Simulation summary

compound & symmetry & system & method & estimated depth of Ce³⁺'s 5d level below the conduction band [eV] \\
\hline
SrCa2AlO4F & I4/mcm & site: Sr & PBEsol, at the ground state's structure & 0.38 \\
Rb2GdThO3N & Pm & - & r²SCAN+U, at the ground state's structure & 0.12 \\